[r²SCAN] Ba2Pt6GeAs (R-3m, rhombohedral): real permittivity ε′ at 633 nm = 3.6, Im(ε) at 633 nm = 17
[r²SCAN] ordered PdSe0.5S0.5 (P-4m2, tetragonal): B0 = 99 GPa